Computed values

Sm₂SbO₂ (No. 139) | MACE-MPA-0 (machine-learned potential) | enthalpy of formation: -2.76 eV per atom